DFT results

| formula | space group | functional | remark | result |
|---|---|---|---|---|
| VWGe4 | C2/m, No. 12 | PBEsol+DMFT | - | electronic heat capacity coefficient γ 6.552 mJ/(mol K²) |
| amorphous Fe–Co–B (50 at.% Fe, 24 at.% Co and 26 at.% B) | - | r2SCAN meta-GGA | a learned potential made the glass | vibrational entropy at 300 K 2.84 k_B per atom; zero-point energy 53.0 meV/atom |